monoclinic Th(AsO$_4$)Cl (C2/c); r2SCAN meta-GGA; energy of formation: -2.46 eV per atom
Ti$_2$CSn MAX phase; PET-OMat-S (machine-learned potential); energy of formation: -0.76 eV per atom
monoclinic Y$_{11}$Mg$_2$Ni$_6$ (Cm); r2SCAN meta-GGA; energy of formation: -0.23 eV per atom
hexagonal Nb$_5$Ir$_3$ (P6$_3$/mcm); DFT (PBE); energy of formation: -0.36 eV per atom
NaZnP (P63/mmc); DFT (PBEsol); energy of formation: -0.41 eV per atom
orthorhombic Li$_7$Ag$_2$As$_3$ (Imm2); HSE06 hybrid DFT; energy of formation: -0.62 eV per atom
tetragonal Li$_4$OI$_2$ (P4/mmm); DFT (PBE); energy of formation: -1.44 eV per atom
trigonal BaHg$_2$Bi$_2$ (P$\bar{3}$m1); r2SCAN+rVV10; energy of formation: -0.40 eV per atom
monoclinic Hg$_2$SO$_3$F$_2$ (P2$_1$/m); r2SCAN+D4; energy of formation: -1.31 eV per atom
La3CdHg2 (P-3m1); PET-MAD-S 1.6 (machine-learned potential); energy of formation: -0.50 eV per atom
rhombohedral CsLaTe$_2$ (R$\bar{3}$m); r2SCAN+rVV10; energy of formation: -1.76 eV per atom
rhombohedral thulium aluminium borate (R32); r2SCAN meta-GGA; energy of formation: -3.09 eV per atom
4H-stannic sulfide; r2SCAN+rVV10; energy of formation: -0.52 eV per atom [measured: SnS2 (P-3m1): formation enthalpy = -154 kJ/mol (298 K)]
tetragonal Tl$_2$BaIn$_2$I$_6$ (I4/mmm); r2SCAN+rVV10; energy of formation: -0.98 eV per atom
rhombohedral Pt$_5$Si$_2$ (R$\bar{3}$m); r2SCAN meta-GGA; energy of formation: -0.65 eV per atom
orthorhombic LiMn$_2$S$_3$ (Cmc2$_1$); r2SCAN meta-GGA; energy of formation: -1.05 eV per atom